DFT results

Task: estimate the r2SCAN meta-GGA result for tetragonal Ag2MnSiS4 (I-4).
Answer: wavenumber of the lowest optical phonon at the Γ point 29 cm⁻¹

Task: estimate the r2SCAN+D4 result for Bi4As4O11S (Pc).
Answer: wavenumber of the lowest optical phonon at the Γ point 21 cm⁻¹, top of the phonon spectrum at Γ with the LO–TO correction applied 756 cm⁻¹ and out-of-plane ε0 23.85